Formula  Functional  Remark  Allen-Feldman thermal conductivity at 100 K [W/(m·K)]  Allen-Feldman thermal conductivity at 150 K [W/(m·K)]  Allen-Feldman thermal conductivity at 200 K [W/(m·K)]  Allen-Feldman thermal conductivity at 250 K [W/(m·K)]  Allen-Feldman thermal conductivity at 400 K [W/(m·K)]  Allen-Feldman thermal conductivity at 500 K [W/(m·K)]
a-SiB7.5N1.5 (ρ = 2.356 g/cm³)  r²SCAN+rVV10  a learned potential made the glass; this method failed its lab check; its conductivities tend to be low  0.435  0.727  0.968  1.15  1.48  1.59